DFT results

Compound; Space group; Case; Method; Enthalpy of solution of Sb substituting for Ta [eV]; E_sol(Sb_Ta) at the solubility limit [eV]; Volume change per Sb atom substituting for Ta [Å³]
tantalum; Im-3m, No. 229; dilute limit of Sb doping; DFT-r2SCAN; -0.46; 0.67; 2.4